Simulation summary

KCaIrH6 (space group F-43m, #216) | DFT-r2SCAN | nearest-neighbour Ir–H distance 1.67 Å | nearest-neighbour Ca–H distance 2.67 Å | nearest-neighbour K–H distance 2.67 Å
Sr6PdCu (space group R-3) | DFT-r2SCAN | nearest-neighbour Sr–Pd distance 3.04 Å | nearest-neighbour Sr–Cu distance 3.09 Å
YTi4N6 (space group Cmcm, #63) | DFT-r2SCAN | nearest-neighbour Ti–N distance 1.90 Å | nearest-neighbour Y–N distance 2.31 Å
K3Ce3TiS8 (space group R-3m) | r2SCAN+rVV10 | nearest-neighbour Ti–S distance 2.51 Å | nearest-neighbour Ce–S distance 2.82 Å | nearest-neighbour K–S distance 3.15 Å
HfZrCu2Ge4 (space group P4mm) | DFT-r2SCAN | nearest-neighbour Cu–Ge distance 2.46 Å | minimum Ge–Ge interatomic distance 2.67 Å | nearest-neighbour Hf–Ge distance 2.79 Å | nearest-neighbour Zr–Ge distance 2.80 Å
ordered Rb0.5K0.5HgBr3 (space group R3, #146) | r2SCAN+rVV10 | nearest-neighbour Hg–Br distance 2.77 Å | nearest-neighbour K–Br distance 3.29 Å | nearest-neighbour Rb–Br distance 3.37 Å
PbInCl3 (space group R-3) | r2SCAN+rVV10 | nearest-neighbour Pb–Cl distance 2.80 Å | nearest-neighbour In–Cl distance 3.07 Å
C14H10ClNO6 (space group P-1) | r2SCAN+rVV10 | nearest-neighbour H–O distance 0.99 Å | nearest-neighbour H–N distance 1.02 Å | nearest-neighbour C–H distance 1.08 Å | nearest-neighbour C–O distance 1.22 Å | minimum C–C interatomic distance 1.37 Å | nearest-neighbour C–Cl distance 1.74 Å
Ho2NBrCl2 (space group C2/m, #12) | r2SCAN+rVV10 | nearest-neighbour Ho–N distance 2.21 Å | nearest-neighbour Ho–Cl distance 2.71 Å | nearest-neighbour Ho–Br distance 2.86 Å
BiPdF6 (space group Fm-3m) | DFT-r2SCAN | nearest-neighbour Pd–F distance 2.04 Å | nearest-neighbour Bi–F distance 2.21 Å
CrFeAl4 (space group P4/mmm, #123) | DFT-r2SCAN | nearest-neighbour Fe–Al distance 2.50 Å | nearest-neighbour Cr–Al distance 2.58 Å
Mg2Ir2Ge (space group Immm) | DFT-r2SCAN | nearest-neighbour Ir–Ge distance 2.43 Å | nearest-neighbour Mg–Ir distance 2.81 Å
MgCrO4 (space group C2/m, #12) | DFT-r2SCAN | nearest-neighbour Cr–O distance 1.61 Å | nearest-neighbour Mg–O distance 2.02 Å
PtRhO4 (space group I41md, #109) | DFT-r2SCAN | nearest-neighbour Rh–O distance 1.96 Å | nearest-neighbour Pt–O distance 1.97 Å
Ba2HfP2N6 (space group R-3m, #166) | DFT-r2SCAN | nearest-neighbour P–N distance 1.57 Å | nearest-neighbour Hf–N distance 2.18 Å | nearest-neighbour Ba–N distance 2.94 Å
CsRbCdBr4 (space group Ama2, #40) | r2SCAN+rVV10 | nearest-neighbour Cd–Br distance 2.61 Å | nearest-neighbour Rb–Br distance 3.32 Å | nearest-neighbour Cs–Br distance 3.50 Å
SrAg5Al2 (space group Immm, #71) | DFT-r2SCAN | nearest-neighbour Ag–Al distance 2.59 Å | nearest-neighbour Sr–Al distance 3.39 Å
GdMnB4 (space group Pbam) | DFT-r2SCAN | minimum B–B interatomic distance 1.71 Å | nearest-neighbour Mn–B distance 2.24 Å | nearest-neighbour Gd–B distance 2.61 Å
Sr3Au2Ga3 (space group Cmcm, #63) | DFT-r2SCAN | minimum Ga–Ga interatomic distance 2.45 Å | nearest-neighbour Au–Ga distance 2.63 Å | nearest-neighbour Sr–Ga distance 3.24 Å | nearest-neighbour Sr–Au distance 3.26 Å
TlInGeSe3 (space group P21/m, #11) | r2SCAN+rVV10 | nearest-neighbour Ge–Se distance 2.47 Å | nearest-neighbour In–Se distance 2.72 Å | nearest-neighbour Tl–Se distance 3.23 Å
Rb2LiInH6 (space group Fm-3m, #225) | DFT-r2SCAN | nearest-neighbour In–H distance 1.98 Å | nearest-neighbour Li–H distance 2.19 Å | nearest-neighbour Rb–H distance 2.95 Å
LiNi6Si6 (space group P6/mmm, #191) | DFT-r2SCAN | nearest-neighbour Ni–Si distance 2.33 Å | minimum Si–Si interatomic distance 2.36 Å | nearest-neighbour Li–Si distance 2.58 Å
Mg3Mo2O8(OH)2 (space group P21/c, #14) | DFT-r2SCAN | nearest-neighbour O–H distance 0.96 Å | nearest-neighbour Mo–O distance 1.74 Å | nearest-neighbour Mg–O distance 2.00 Å
Pd6Bi2P (space group Fm-3m, #225) | DFT-r2SCAN | nearest-neighbour Pd–P distance 2.28 Å | nearest-neighbour Pd–Bi distance 3.05 Å
La5CO4 (space group Immm, #71) | DFT-r2SCAN | nearest-neighbour La–O distance 2.54 Å | nearest-neighbour La–C distance 2.61 Å
hexagonal LaCl3 | r2SCAN+rVV10 | nearest-neighbour La–Cl distance 2.95 Å
FrK2TaTe4 (space group I-42m, #121) | r2SCAN+rVV10 | nearest-neighbour Ta–Te distance 2.62 Å | nearest-neighbour K–Te distance 3.46 Å | nearest-neighbour Fr–Te distance 3.80 Å
Cr5C2 (space group C2/c, #15) | DFT-r2SCAN | nearest-neighbour Cr–C distance 2.03 Å
Fr2Zr(PO4)2 (space group P-3m1, #164) | DFT-r2SCAN | nearest-neighbour P–O distance 1.51 Å | nearest-neighbour Zr–O distance 2.08 Å | nearest-neighbour Fr–O distance 3.12 Å
Ba2Mg3In4 (space group Cmce) | DFT-r2SCAN | nearest-neighbour Mg–In distance 2.97 Å | nearest-neighbour Ba–In distance 3.60 Å
CuInGaO4 (space group R3m, #160) | DFT-r2SCAN | nearest-neighbour Ga–O distance 1.89 Å | nearest-neighbour Cu–O distance 1.94 Å | nearest-neighbour In–O distance 2.18 Å
CaY2Ni9 (space group R-3m, #166) | DFT-r2SCAN | minimum Ni–Ni interatomic distance 2.41 Å | nearest-neighbour Y–Ni distance 2.82 Å | nearest-neighbour Ca–Ni distance 2.86 Å